Computed values

Crystal, Space group, Theory, Result
SnSbSe3, "R3m, rhombohedral", r2SCAN+rVV10, 4p orbital population per Se atom (occupied states) 4.4; Se 4p-band center vs. EF (occupied states) -3.16 eV
Sr6Sc2Al4O15, C2, DFT (r2SCAN), 3d orbital population per Sc atom (occupied states) 1.2; occupied Sc 3d band center relative to the valence band maximum -2.32 eV; 3p orbital population per Al atom (occupied states) 0.7; occupied Al 3p band center relative to the valence band maximum -2.57 eV; 2p orbital population per O atom (occupied states) 5.2; occupied O 2p band center relative to the valence band maximum -1.60 eV
ZnGaAlTe2Se2, "P1, triclinic", r2SCAN+rVV10, 5s orbital population per Te atom (occupied states) 1.7; occupied Te 5s band center relative to the valence band maximum -10.78 eV; 5p orbital population per Te atom (occupied states) 4.5; occupied Te 5p band center relative to the valence band maximum -2.19 eV; 4p orbital population per Se atom (occupied states) 4.7; occupied Se 4p band center relative to the valence band maximum -2.80 eV
Sr2CoGaN, P4/mmm, DFT (r2SCAN), 2p orbital population per N atom (occupied states) 4.5; N 2p-band center vs. EF (occupied states) -3.94 eV
Li2GeAs2, "P21/c, monoclinic", DFT (r2SCAN), 4s orbital population per Ge atom (occupied states) 1.3; occupied Ge 4s band center relative to the valence band maximum -9.28 eV; 4p orbital population per Ge atom (occupied states) 2.5; 4s orbital population per As atom (occupied states) 1.6; occupied As 4s band center relative to the valence band maximum -10.34 eV; 4p orbital population per As atom (occupied states) 4.0
CaYS2, "P4/mmm, tetragonal", DFT (r2SCAN), 4d orbital population per Y atom (occupied states) 2.2; 3p orbital population per S atom (occupied states) 5.0; S 3p-band center vs. EF (occupied states) -5.12 eV
RhPtAs, F-43m, DFT (r2SCAN), 4d orbital population per Rh atom (occupied states) 8.3; Rh 4d-band center vs. EF (occupied states) -3.15 eV; 5d orbital population per Pt atom (occupied states) 8.9; Pt 5d-band center vs. EF (occupied states) -4.40 eV; 4s orbital population per As atom (occupied states) 1.6; As 4s-band center vs. EF (occupied states) -13.41 eV
Y5SiTe4, "I4/m, tetragonal", r2SCAN+rVV10, 4d orbital population per Y atom (occupied states) 2.1; 3p orbital population per Si atom (occupied states) 3.3; Si 3p-band center vs. EF (occupied states) -2.18 eV; 5s orbital population per Te atom (occupied states) 1.6; Te 5s-band center vs. EF (occupied states) -12.72 eV; 5p orbital population per Te atom (occupied states) 4.5
Ta2CrB2, "P4/mbm, tetragonal", DFT (r2SCAN), 5d orbital population per Ta atom (occupied states) 3.9; Ta 5d-band center vs. EF (occupied states) -3.37 eV; 3d orbital population per Cr atom (occupied states) 5.1; Cr 3d-band center vs. EF (occupied states) -1.96 eV; 2p orbital population per B atom (occupied states) 2.6; B 2p-band center vs. EF (occupied states) -4.07 eV
Ni4Rh2Zn, "C2/m, monoclinic", DFT (r2SCAN), 3d orbital population per Ni atom (occupied states) 8.8; Ni 3d-band center vs. EF (occupied states) -2.16 eV; 4d orbital population per Rh atom (occupied states) 8.4; Rh 4d-band center vs. EF (occupied states) -2.99 eV; 3d orbital population per Zn atom (occupied states) 10; Zn 3d-band center vs. EF (occupied states) -7.37 eV
Hf2ZrIn, "P4/mmm, tetragonal", DFT (r2SCAN), 5d orbital population per Hf atom (occupied states) 3.0; Hf 5d-band center vs. EF (occupied states) -1.54 eV; 4d orbital population per Zr atom (occupied states) 3.1; Zr 4d-band center vs. EF (occupied states) -1.53 eV; 5s orbital population per In atom (occupied states) 1.1; In 5s-band center vs. EF (occupied states) -6.47 eV
AgCuScF6, C2/c, r2SCAN+U, 2p orbital population per F atom (occupied states) 5.6; occupied F 2p band center relative to the valence band maximum -4.36 eV